Compound; Space group; System; Functional; Result; expt.
NbCuNi6; No. 65; at 2 GPa; WC; density of states within about 0.2 eV of the Fermi level 1.067 states/eV per atom; -
KLi2VO4; No. 121; -; PBEsol; volume 12.3 Å³ per atom; -
La3Ag; No. 140; -; a learned potential, harmonic, on a structure that the potential relaxed and DFT didn't; "lowest optical phonon at Γ (negative if imaginary) by a learned potential -23 cm⁻¹; highest phonon at Γ without the LO shift by a learned potential 129 cm⁻¹; lowest phonon among the waves that double the cell (negative if imaginary) by a learned potential -10 cm⁻¹; most imaginary phonon (negative, or 0 if there is none) by a learned potential -23 cm⁻¹; top of the phonon spectrum by a learned potential 129 cm⁻¹"; -
Ni3PdGe4; No. 6; -; r²SCAN; resistivity times mean free path along worst axis 18.8 ×10⁻¹⁶ Ω m²; -
Sc4RuIr; No. 123; -; r²SCAN; "elastic constant (C11) 146 GPa; elastic constant (C12) 60.6 GPa; elastic constant (C13) 54.7 GPa; elastic constant (C33) 94.2 GPa; elastic constant (C44) 42.7 GPa; elastic constant (C66) 33.8 GPa"; -
BaGa2Te2S2; No. 66; -; r²SCAN+rVV10; "energy above hull 49 meV/atom; cohesive energy 3.90 eV/atom; density 4.58 g/cm³; formation energy with spin-orbit coupling -1.117 eV/atom"; -
Ba3Sb2F; No. 63; 121Sb Mössbauer effect; r²SCAN+rVV10; mean isomer shift against InSb 0.49 mm/s; -
inverse spinel CuGa2O4; No. 74; -; r²SCAN; "shear modulus 80.9 GPa; Young's modulus 214 GPa; Poisson ratio 0.32; density 6.20 g/cm³; hydrostatic bulk modulus 197 GPa; universal anisotropy index 0.58"; CuGa2O4 (spinel, Fd-3m): density 6.17 g/cm³ (X-ray density)